{"formula": "orthorhombic yttrium trifluoride", "sg": "No. 62", "case": "O-on-F substitution, site 4c at 0.48 0.25 0.91", "xc": "HSE06 hybrid DFT", "emission width at 300 K (electron capture at charge 0) [eV]": 0.85}